Simulation summary

With r2SCAN, we obtain for monoclinic ZrTiTe4 (space group P2/m) a phonon contribution to the resistivity at T = 300 K along the best-conducting axis of 106.73 μΩ cm.